At the optB88-vdW level, LiAg2NbSe3S (Cm) shows a me* of 1.19 m_e.
At the r2SCAN+rVV10 level, YbLu2Po4 (P2/m, No. 10) shows a L* value of 68, a CIELAB red-green coordinate a* of -6, a b* coordinate in CIELAB colour space of -6 and a metric chroma C*ab of 9.
At the r2SCAN level, Sr6(Te2O6)(TeO3)2Br4 (C2/m, No. 12) shows a hull distance of 0.0 meV/atom, an E_coh per atom of 4.52 eV/atom, a ρ of 4.94 g/cm³ and a ΔEf with SOC of -2.232 eV/atom.
At the a thermal average over PBEsol's bands (fitted to HSE06's) level, CuAlS2 (Pna21) shows an n-type conductivity effective mass from HSE06 bands of 0.248 m_e.
At the HSE12 level, CoRuCu10 (Cm) shows a calculated band gap of 0.0 eV.
According to r2SCAN, BaIrAgIn2 (P4/mmm, No. 123) has an optical dielectric constant (real part, 633 nm) of 12 and an imaginary part of the dielectric constant at a wavelength of 633 nm of 11.
According to HSE06+SOC, free carriers (electrons) in CaSn4Se5 (Immm, No. 71) has a maximum PF/τ at 300 K of 7.9 ×10¹⁰ W/(m K² s) and a maximum PF/τ at 600 K of 21 ×10¹⁰ W/(m K² s).
At the r2SCAN+rVV10 level, Ca2Mn2Si2C (I4/mmm) shows a K0 of 72 GPa.
According to PBE0, La2MgO4 (Cmce) has a calculated direct band gap of 5.57 eV, a calculated energy gap including spin-orbit interaction of 5.53 eV, a ρ of 6.34 g/cm³ and a decomposition energy (negative if stable) of 56 meV/atom.
According to r2SCAN, La2RuSn (Pnma, No. 62) has a V/N of 29 Å3/atom.
At the r2SCAN level, Hf8Zn2C3N3 (P-3m1, No. 164) shows a bare conduction-electron plasma energy Ep of 3.27 eV, an unscreened plasma energy (minimum over polarisation directions) of 1.17 eV, a lowest plasmon energy of 17.63 eV, a localised surface plasmon Q factor (−ε1/ε2) for 633 nm light of 0.17, an opaque-surface solar absorptance α_sol of 44 % and a luminous transmittance of a 10 nm thick film of 31 %.
According to r2SCAN+rVV10, Mg5SiP2 (C2/m, No. 12) has a formation energy from the elements of -0.5 eV/atom.
At the r2SCAN+rVV10 level, post-perovskite CaPtO3 (110) grown on ferroelectric orthorhombic ZrO2 (110) shows an ideal work of separation of 2.58 J m⁻², a minimum distance across the interface d_min of 2.03 Å and an interfacial dipole shift of 0.89 eV.
According to PBEsol, Ca8Pd (Fm-3m) has a modulus of elasticity in shear of 9 GPa and a Young's modulus of 23 GPa.
At the r2SCAN level, ScTa5C5 (C2/m) shows an interband contribution to ε2 at 0.5 eV of 49, an interband contribution to ε2 at 0.75 eV of 35, an interband contribution to ε2 at 1 eV of 27, an interband contribution to ε2 at 1.25 eV of 22, an interband contribution to ε2 at 1.5 eV of 21 and an interband contribution to ε2 at 2 eV of 16.
According to LAK, MgTiPt6 (P4/mmm) (remark: doubtful: it includes the strain energy of another functional's geometry) has a formation energy from the elements of -0.8 eV/atom.
At the PBEsol level, a Mg-on-In substitution (Mg_In) in Hf5NbIn2 (C2/m, No. 12) (1/8 substitution) (remark: doubtful: it relaxed to a cell whose proportions differ from the given one's by over 8%) shows a ΔE_sub of 0.5 eV.
According to r2SCAN, Ca2InRh3O8 (R3m, No. 160) has a ΔE(VB1–VB2) of 0.41 eV.
According to r2SCAN, YPdPt (Cmcm, No. 63) has a formation energy from the elements of -1.1 eV/atom.
According to r2SCAN, VMnFe2 (F-43m, No. 216) has a V/N of 12 Å3/atom.
According to r2SCAN, ZrNi4P2 (P42/mnm, No. 136) has a reflectance (λ = 450 nm) of 43 %, a reflectance (λ = 550 nm) of 43 %, a reflectance (λ = 633 nm) of 46 % and a reflectance (λ = 650 nm) of 49 %.
According to r2SCAN+rVV10, C16H6CoN10 (P21/c, No. 14) has an out-of-plane distance between a layer's outermost nuclei of 8.17 Å, a basal spacing of the crystal of 6.66 Å and a shortest distance between atoms in adjacent layers of 2.46 Å.
According to HSE06+SOC, free carriers (electrons) in wurtzite-stannite Cu2HgSiS4 has a maximum PF/τ at 300 K of 2.0 ×10¹⁰ W/(m K² s), a maximum PF/τ at 600 K of 6.7 ×10¹⁰ W/(m K² s) and a maximum PF/τ at 900 K of 19 ×10¹⁰ W/(m K² s).
At the r2SCAN level, ScInSn (P21/c, No. 14) shows a closest Sc–Sn contact distance of 2.94 Å and a closest In–Sn contact distance of 3.00 Å.